DFT results

Crystal	Space group	Method	Conventional cell volume (18 atoms) [Å³]
Nb4VTe4	I4/m	r²SCAN	417.2